r2SCAN+U gives FeVO4-II a CV,m at 50 K of 11.4 J/(mol K), a CV,m at 100 K of 41.4 J/(mol K), a CV,m at 200 K of 85.8 J/(mol K), a CV,m at 298 K of 109.2 J/(mol K), a CV,m at 600 K of 135.6 J/(mol K) and a CV,m at 1000 K of 144.0 J/(mol K).

r2SCAN gives Ca11Fe2N10 [Cm] a CV,m at 50 K of 69 J/(mol K), a CV,m at 100 K of 214 J/(mol K), a CV,m at 200 K of 391 J/(mol K), a CV,m at 298 K of 467 J/(mol K), a CV,m at 600 K of 540 J/(mol K) and a CV,m at 1000 K of 561 J/(mol K).

r2SCAN+rVV10 gives Mg3CdSe4 [P-43m] a CV,m at 50 K of 64.0 J/(mol K), a CV,m at 100 K of 120.8 J/(mol K), a CV,m at 200 K of 170.4 J/(mol K), a CV,m at 298 K of 185.6 J/(mol K), a CV,m at 600 K of 196.0 J/(mol K) and a CV,m at 1000 K of 198.4 J/(mol K).

r2SCAN predicts that BaSr2MgSi2O8 [P-3m1] has a CV,m at 50 K of 50 J/(mol K), a CV,m at 100 K of 125 J/(mol K), a CV,m at 200 K of 210 J/(mol K), a CV,m at 298 K of 256 J/(mol K), a CV,m at 600 K of 316 J/(mol K) and a CV,m at 1000 K of 336 J/(mol K).

r2SCAN gives BaSrCaSeO6 [F-43m] a CV,m at 50 K of 44 J/(mol K), a CV,m at 100 K of 94 J/(mol K), a CV,m at 200 K of 159 J/(mol K), a CV,m at 298 K of 196 J/(mol K), a CV,m at 600 K of 233 J/(mol K) and a CV,m at 1000 K of 243 J/(mol K).

r2SCAN gives PdSiF6 [R-3] a CV,m at 50 K of 25.6 J/(mol K), a CV,m at 100 K of 64.0 J/(mol K), a CV,m at 200 K of 120.0 J/(mol K), a CV,m at 298 K of 151.2 J/(mol K), a CV,m at 600 K of 184.0 J/(mol K) and a CV,m at 1000 K of 193.6 J/(mol K).

r2SCAN gives Pt2Al [Pnma] a CV,m at 50 K of 26.7 J/(mol K), a CV,m at 100 K of 48.3 J/(mol K), a CV,m at 200 K of 65.1 J/(mol K), a CV,m at 298 K of 69.9 J/(mol K), a CV,m at 600 K of 73.5 J/(mol K) and a CV,m at 1000 K of 74.4 J/(mol K).

r2SCAN gives CuGaCr4Se8 [F-43m] a CV,m at 50 K of 85 J/(mol K), a CV,m at 100 K of 209 J/(mol K), a CV,m at 200 K of 301 J/(mol K), a CV,m at 298 K of 326 J/(mol K), a CV,m at 600 K of 343 J/(mol K) and a CV,m at 1000 K of 347 J/(mol K).

r2SCAN gives MgSiTeO6 [P-31c] a CV,m at 50 K of 9.9 J/(mol K), a CV,m at 100 K of 39.6 J/(mol K), a CV,m at 200 K of 103.5 J/(mol K), a CV,m at 298 K of 147.6 J/(mol K), a CV,m at 600 K of 198.9 J/(mol K) and a CV,m at 1000 K of 215.1 J/(mol K).

r2SCAN gives orthorhombic Lu2W3O12 a CV,m at 50 K of 95 J/(mol K), a CV,m at 100 K of 180 J/(mol K), a CV,m at 200 K of 274 J/(mol K), a CV,m at 298 K of 320 J/(mol K), a CV,m at 600 K of 384 J/(mol K) and a CV,m at 1000 K of 408 J/(mol K).

r2SCAN+U predicts that CoMnAlO4 [P4_122] has a CV,m at 50 K of 9.1 J/(mol K), a CV,m at 100 K of 38.5 J/(mol K), a CV,m at 200 K of 93.8 J/(mol K), a CV,m at 298 K of 126.7 J/(mol K), a CV,m at 600 K of 159.6 J/(mol K) and a CV,m at 1000 K of 168.7 J/(mol K).

r2SCAN predicts that AgTaTeO6 [P-31c] has a CV,m at 50 K of 43.2 J/(mol K), a CV,m at 100 K of 78.3 J/(mol K), a CV,m at 200 K of 134.1 J/(mol K), a CV,m at 298 K of 169.2 J/(mol K), a CV,m at 600 K of 207.0 J/(mol K) and a CV,m at 1000 K of 217.8 J/(mol K).

r2SCAN+rVV10 gives K5AuO2I2 [Pbam] a CV,m at 50 K of 109 J/(mol K), a CV,m at 100 K of 179 J/(mol K), a CV,m at 200 K of 221 J/(mol K), a CV,m at 298 K of 234 J/(mol K), a CV,m at 600 K of 245 J/(mol K) and a CV,m at 1000 K of 248 J/(mol K).

r2SCAN+rVV10 gives BaAl2Se2S2 [Cccm] a CV,m at 50 K of 50.4 J/(mol K), a CV,m at 100 K of 95.2 J/(mol K), a CV,m at 200 K of 139.3 J/(mol K), a CV,m at 298 K of 156.1 J/(mol K), a CV,m at 600 K of 169.4 J/(mol K) and a CV,m at 1000 K of 172.9 J/(mol K).

r2SCAN+rVV10 gives CsI3 [Pnma] a CV,m at 50 K of 74.4 J/(mol K), a CV,m at 100 K of 91.6 J/(mol K), a CV,m at 200 K of 97.6 J/(mol K), a CV,m at 298 K of 98.8 J/(mol K), a CV,m at 600 K of 99.6 J/(mol K) and a CV,m at 1000 K of 99.6 J/(mol K).

r2SCAN+rVV10 predicts that Ag2MgSnSe4 [I-42m] has a CV,m at 50 K of 85.6 J/(mol K), a CV,m at 100 K of 141.6 J/(mol K), a CV,m at 200 K of 180.0 J/(mol K), a CV,m at 298 K of 190.4 J/(mol K), a CV,m at 600 K of 196.8 J/(mol K) and a CV,m at 1000 K of 198.4 J/(mol K).

r2SCAN+U gives Co(VO)2(PO4)2·4H2O [P-1] a CV,m at 50 K of 51 J/(mol K), a CV,m at 100 K of 146 J/(mol K), a CV,m at 200 K of 286 J/(mol K), a CV,m at 298 K of 375 J/(mol K), a CV,m at 600 K of 510 J/(mol K) and a CV,m at 1000 K of 578 J/(mol K).

r2SCAN+U gives Magnéli phase V4O7 a CV,m at 50 K of 12 J/(mol K), a CV,m at 100 K of 60 J/(mol K), a CV,m at 200 K of 154 J/(mol K), a CV,m at 298 K of 205 J/(mol K), a CV,m at 600 K of 253 J/(mol K) and a CV,m at 1000 K of 266 J/(mol K).

r2SCAN predicts that NbFeRuAl [F-43m] has a CV,m at 50 K of 9.6 J/(mol K), a CV,m at 100 K of 42.4 J/(mol K), a CV,m at 200 K of 77.6 J/(mol K), a CV,m at 298 K of 88.8 J/(mol K), a CV,m at 600 K of 96.8 J/(mol K) and a CV,m at 1000 K of 98.8 J/(mol K).

r2SCAN+rVV10 gives AgScSnSe4 [Imma] a CV,m at 50 K of 67.9 J/(mol K), a CV,m at 100 K of 124.6 J/(mol K), a CV,m at 200 K of 158.9 J/(mol K), a CV,m at 298 K of 167.3 J/(mol K), a CV,m at 600 K of 172.9 J/(mol K) and a CV,m at 1000 K of 173.6 J/(mol K).

r2SCAN+rVV10 predicts that Cs3Sb2Br9 [P-3m1] has a CV,m at 50 K of 237 J/(mol K), a CV,m at 100 K of 307 J/(mol K), a CV,m at 200 K of 336 J/(mol K), a CV,m at 298 K of 343 J/(mol K), a CV,m at 600 K of 347 J/(mol K) and a CV,m at 1000 K of 349 J/(mol K).

r2SCAN gives skutterudite IrAs3 a CV,m at 50 K of 18.0 J/(mol K), a CV,m at 100 K of 53.2 J/(mol K), a CV,m at 200 K of 83.2 J/(mol K), a CV,m at 298 K of 91.6 J/(mol K), a CV,m at 600 K of 97.6 J/(mol K) and a CV,m at 1000 K of 99.2 J/(mol K).

r2SCAN gives SrCuF4 [I4/mcm] a CV,m at 50 K of 29.4 J/(mol K), a CV,m at 100 K of 69.6 J/(mol K), a CV,m at 200 K of 113.4 J/(mol K), a CV,m at 298 K of 130.2 J/(mol K), a CV,m at 600 K of 144.0 J/(mol K) and a CV,m at 1000 K of 147.6 J/(mol K).

r2SCAN predicts that barite-type RbClO4 has a CV,m at 50 K of 47.4 J/(mol K), a CV,m at 100 K of 67.2 J/(mol K), a CV,m at 200 K of 86.4 J/(mol K), a CV,m at 298 K of 102.6 J/(mol K), a CV,m at 600 K of 130.2 J/(mol K) and a CV,m at 1000 K of 141.6 J/(mol K).